Calculations on LaAlF6 [Fm-3m] with r2SCAN yield a hull distance of 88 meV per atom, an E_coh per atom of 5.70 eV per atom and a mass density of 3.27 g/cm³.